Computed values

## Al3InSb4 (P-43m)
DFT (PBE) results
volume of the conventional unit cell (8 atoms): 253.2 Å³
volume per atom: 31.66 Å³

## Sc2SbSe (Pnma)
DFT (PBEsol) results
volume of the conventional unit cell (16 atoms): 360.2 Å³
volume per atom: 22.52 Å³

## tungsten dinitride (P6_422)
DFT (PBEsol) results
volume of the conventional unit cell: 187.5 Å³
number of formula units Z: 3

## Na5LiBr6 (C2/m)
r2SCAN+rVV10 results
volume of the conventional unit cell (Z = 2): 593.8 Å³

## CaAl2Si2-type BaMg2As2
N12 results
volume of the conventional unit cell (Z = 1): 130.3 Å³
volume per atom: 26.07 Å³

## Na3CoAu2Sn3 (P-62m)
r2SCAN+rVV10 results
volume of the conventional unit cell: 182.5 Å³
number of formula units Z: 1

## luzonite-type InGa3P4
GFN1-xTB (tight binding) results
volume of the conventional unit cell: 185.0 Å³
number of formula units Z: 1

## CaCdBe6S8 (P-42m)
r2SCAN meta-GGA results
volume of the conventional unit cell: 280.9 Å³
number of formula units Z: 1

## sphalerite zinc telluride
r2SCAN+D3(BJ)-ATM+SOC results
volume of the conventional unit cell (8 atoms): 225.5 Å³

## Nb2Co2SiGe (P-4m2)
MACE-MPA-0 (machine-learned potential) results
volume of the conventional unit cell (6 atoms): 93.08 Å³

## Fe3Ni5 (R3m)
DFT (PBEsol) results
volume of the conventional unit cell (hexagonal axes): 256.3 Å³
number of formula units Z: 3

## 1T-SnSSe
optB88-vdW results
volume of the conventional unit cell (3 atoms): 76.48 Å³

## YCu2SiGe (I4mm)
DFT (PBEsol) results
volume of the conventional unit cell (10 atoms): 158.6 Å³
volume per atom: 15.86 Å³

## HfMo2Se8 (P-3m1)
rev-vdW-DF2 results
volume of the conventional unit cell (Z = 1): 309.3 Å³

## HfCl2IBr (Pc)
r2SCAN+D3(BJ) results
volume of the conventional unit cell (Z = 2): 330.8 Å³

## CoMnO3 (R3)
MACE-MPA-0 (machine-learned potential) results
volume of the conventional unit cell (hexagonal axes): 311.1 Å³
number of formula units Z: 6